According to revTPSS, tetrachlorotitanium (P21/c, #14) (remark: it relaxed far from the starting structure) has a cell volume V (Z = 4) of 1046 Å³.

According to MACE-MPA-0 (machine-learned potential), Sr2AlNbO6 (P4/mmm) has a conventional cell volume (10 atoms) of 125.2 Å³.

According to HSE06 hybrid DFT, Sn2GeSi2C (Cm, #8) has a volume of the unit cell (Z = 2) of 250.3 Å³.

At the r2SCAN meta-GGA level, Ag4Zn4In3Ga (P3m1) shows a conventional cell volume (12 atoms) of 220.2 Å³.